DFT results

r2SCAN+rVV10 run on alpha-PbCl2-type MnF2 (remark: not the ground state) finished: cell volume = 126.4 Å³, number of atoms in the cell = 12, volume per atom = 10.53 Å³
LAK run on Hf2GeN (P63/mmc) finished: cell volume V = 124.0 Å³, number of atoms in the cell = 8
LAK run on RbK2AuO (P4/mmm) finished: unit cell volume (5 atoms) = 153.4 Å³
HSE06+D3 run on Na2PtS2 (Cmc21) finished: cell volume (20 atoms) = 372.4 Å³
revPBE run on RuAl2 (P4/mmm) finished: cell volume (3 atoms) = 51.85 Å³
r2SCANh run on Mg7Be8GaS16 (P2) finished: unit cell volume (Z = 2) = 1162 Å³
PBEsol run on Bi2O2Se (Immm) finished: unit-cell volume = 223.7 Å³, number of formula units Z = 2
LDA run on MgCdSe2 (P-4m2) finished: unit cell volume = 107.4 Å³, number of formula units Z = 1, volume per atom = 26.86 Å³
CHGNet 0.3.0 (machine-learned potential) run on PdCd (P-6m2) finished: volume of the conventional unit cell = 35.84 Å³, number of formula units Z = 1
r2SCAN run on KBa2ReO6 (Fm-3m) finished: volume of the conventional unit cell (Z = 4) = 645.8 Å³
r2SCAN run on Mg2ReNi6H9 (P-31m) finished: cell volume V (18 atoms) = 130.3 Å³, volume per atom = 7.240 Å³
r2SCAN run on Cs2In3 (I4/mmm) finished: cell volume = 814.6 Å³, number of formula units Z = 4